We ran PET-MAD-S 1.6 (machine-learned potential) on tetragonal AuBGeS4 in I-4 (at the lattice parameters of AgBGeS4) and found that its bulk modulus is 64 GPa.

We ran hybrid DFT (HSE06) on C on Si's site next to Ga on Si's site in α-quartz SiO2 in P3221 and found that its net spin moment (charge 0) is 1 μB and its net spin moment (charge -1) is 0 μB.

When orthorhombic GaCoSc in Pnma is calculated with DFT (r2SCAN), the net magnetic moment is 0.00 μB per atom.

We ran DFT (r2SCAN) on monoclinic GaZnAu2 in C2/c and found that its quadrupole coupling size (Ga) is 20.7 MHz and its highest NQR line (Ga) is 10.4 MHz.

When P63/mmc Hf(10-11) on Pca21 HfO2(110) is calculated with r2SCAN+rVV10 (remark: this method failed a lab check: work of separation), the work of separation is 2.43 J/m².

When rhombohedral Os10Ta3Hf2Sc5 in R-3m is calculated with DFT (r2SCAN), the formation energy is -0.63 eV per atom.

When Te on Ge's site in MgGeTe2 in R-3m is calculated with r2SCAN+rVV10 with HSE06 band edges (remark: further charges may be stable), the transition level above valence band (+2/+1) is 0.15 eV, the transition level below conduction band (+2/+1) is 0.47 eV, the transition level above valence band (+1/0) is 0.17 eV and the transition level below conduction band (+1/0) is 0.46 eV.

We ran r2SCAN + SOC on tetragonal HfLa2N2Te2 in I4/mmm and found that its valence split off energy is 0.63 eV, its valence spin splitting is 0.00 meV, its valence spin splitting coefficient α is 0.00 eV Å, its conduction spin splitting is 0.00 meV and its conduction spin splitting coefficient α is 0.00 eV Å.

When tetragonal ZnLa2Ca in P4/mmm is calculated with mBEEF, the formation energy is -0.15 eV per atom.

We ran r2SCAN+U shifted to the HSE06 gap on Cs3UBr2Cl6 in C2/m and found that its calculated onset above band gap is 0.01 eV, its onset of direct absorption at 10 per μm is 2.06 eV, its direct absorption at 589 nm is 9.0 per μm and its efficiency of an ideal solar cell 0.5 μm thick by direct absorption is 18.0 %.

We ran DFT (r2SCAN) on ScHf2Al9 in P4/mmm and found that its resistivity times mean free path along worst axis is 13.4 ×10⁻¹⁶ Ω m².

We ran r2SCAN+U on orthorhombic Fe2Sr3O5 in Immm (calculated at 600 K) and found that its median free path (heat carriers) is 9.2 nm, its median speed (heat carriers) is 3.2 km/s and its median lifetime (heat carriers) is 2.4 ps.